DFT results

We ran DFT-r2SCAN on Cu5ScS4 (space group P2/m) and found that its density is 5.09 g/cm³, its energy above competing phases is 46 meV/atom and its cohesive energy is 4.22 eV/atom.